Computed values

amorphous 65HfO2-35ZrO2 (mol%) was studied in r²SCAN+rVV10 (remark: a learned potential made the glass), where its harmonic cV at 500 K equals 0.372 J g⁻¹ K⁻¹ and its harmonic cV at 600 K equals 0.384 J g⁻¹ K⁻¹.